{"formula": "CrLi4CsTe4", "sg": "Imma", "xc": "r²SCAN", "net magnetic moment [μB/formula unit]": 0.00}
{"formula": "TlKCl2", "sg": "P4/mmm", "xc": "r²SCAN+rVV10", "net magnetic moment [μB/formula unit]": 0.00}
{"formula": "MoGe", "sg": "P213", "xc": "r²SCAN+rVV10", "net magnetic moment [μB/formula unit]": 0.00}
{"formula": "LuAlO3", "sg": "P21/m", "xc": "r²SCAN", "net magnetic moment [μB/formula unit]": 0.00}